{"formula": "Sr8Mn4Ge7SiO4S24", "sg": "Cm", "xc": "DFT-r2SCAN", "unit-cell volume (96 atoms) [Å³]": 2256}
{"formula": "TbOsGa3", "sg": "Pm-3m", "xc": "DFT-r2SCAN", "unit-cell volume [Å³]": 261.6, "number of formula units Z": 3, "volume per atom [Å³]": 17.44}
{"formula": "AlLa2Y", "sg": "P4/mmm", "xc": "PET-OMAD-S (machine-learned potential)", "remark": "doubtful: it relaxed to a cell whose proportions differ from the given one's by over 8%", "unit-cell volume [Å³]": 115.2, "number of atoms in the cell": 4, "volume per atom [Å³]": 28.79}
{"formula": "La6P4SeTe", "sg": "C2/m", "xc": "DFT-r2SCAN", "unit-cell volume [Å³]": 695.5, "number of atoms in the cell": 24}